DFT-HSE06 predicts that SbO2F in C2/c has a magnetic moment per formula unit of 0.00 μB.

r²SCAN+rVV10 gives Cd4MgSe5 in I-4 a magnetic moment of 0.00 μB/formula unit.

PBE+D3 gives P3N3Br10 in Cm a total magnetic moment of 0.00 μB per formula unit.

DFT-HSE06 predicts that Ti3Mn2O8 in P4332 has a total magnetic moment of 0.00 μB per formula unit.

r²SCAN+rVV10 gives Fe2Ga7N9 in P31m a total magnetic moment of 0.00 μB per formula unit.

DFT-r2SCAN predicts that PtLiSb in F-43m has a magnetic moment per formula unit of 0.00 μB.

DFT-r2SCAN gives SnAg5Ac2Cs in P-6m2 a total magnetic moment of 0.00 μB/formula unit.

rVV10 predicts that Pd7Fe2 in Fmmm has a total spin moment of 8.68 μB/formula unit.

DFT-r2SCAN gives ScTiFe2O6 in R3 (remark: not the ground state) a total spin moment of 9.0 μB per formula unit.

DFT-r2SCAN predicts that Al2CoRh4Cr in P4/mmm (remark: another spin order may be lower) has a net magnetic moment per f.u. of 5.05 μ_B.

DFT (LDA) gives WVS2Te2 in P3m1 (remark: another spin order may be lower) a total magnetic moment per formula unit of 0.63 μB.

PBE0 gives RbAsF6 in Fm-3m a magnetic moment of 0.00 μB/formula unit.

DFT-r2SCAN predicts that AgCe2P2N in C2/m has a magnetic moment of 0.26 μB per formula unit.

DFT-r2SCAN predicts that CoYGe in P-62m (remark: the magnetic order is undecided) has a net moment per formula unit of 0.00 μB.

DFT-PBEsol predicts that AlFe3Y2 in P63/mmc (remark: other calculations of this phase find no net moment) has a magnetic moment of 3.89 μB per formula unit.

DFT-r2SCAN gives CrTe in P42/mmc a total spin moment of 4.0 μB per formula unit.